DFT results

We ran r2SCAN+rVV10 shifted to the HSE06 gap on C16H12N8PdPtS4 in C2/m and found that its zero-frequency electronic refractive index is 2.02, its high-frequency dielectric constant is 4.06, its refractive index at 589 nm is 2.26, its birefringence Δn at long wavelengths is 0.418, its optical anisotropy Δn (589 nm) is 0.612 and its direct absorption edge (α = 1 μm⁻¹) is 2.30 eV.

We ran r2SCAN+rVV10 on monoclinic C8H18N8O4S2 in P21/c, no. 14 and found that its mean Bader charge on carbon atoms is 1.09 e, its mean Bader charge on hydrogen atoms is 0.40 e, its mean Bader charge on oxygen atoms is -1.29 e, its mean Bader charge on nitrogen atoms is -1.34 e and its mean Bader charge on sulfur atoms is -0.04 e.

We ran r2SCAN+D3(BJ) on a free-standing 2D crystal of monoclinic BiSBr in P21/m, no. 11 (3-layer-thick film) and found that its average electron effective mass is 0.27 m₀.

When GdNi7O12 in Im-3 is calculated with r2SCAN+U, the absorption cross section per unit volume of a small sphere in water from 400 to 700 nm is 22 μm²/μm³ and the absorption cross section per unit volume of a small sphere in water from 700 to 1350 nm is 13 μm²/μm³.

When tetragonal AuF2 in I4/mcm, no. 140 is calculated with r²SCAN, the closest Au–F contact distance is 1.96 Å.

We ran r2SCAN with HSE06 band edges on Al2MoO6 in P42/mnm (remark: only lower bounds) and found that its p-type limit of EF − EV is 1.46 eV and its n-type pinning energy below the conduction band minimum is -0.57 eV.

We ran r²SCAN on Ca3Al2Sn2 in Immm and found that its bare Drude plasma energy is 2.59 eV, its minimum unscreened plasma energy over polarizations is 1.13 eV, its lowest plasmon energy is 12.43 eV, its solar absorptivity of the opaque material is 56 %, its daylight transmittance of a 10 nm film is 23 % and its spectral width of the indefinite-permittivity range is 0.48 eV.

We ran r2SCAN+U shifted to the HSE06 gap on Na3WF7 in Cm and found that its zero-frequency electronic refractive index is 1.47, its high-frequency dielectric constant is 2.17, its refractive index at 589 nm is 1.48, its birefringence Δn at long wavelengths is 0.015, its optical anisotropy Δn (589 nm) is 0.016 and its Abbe number is 58.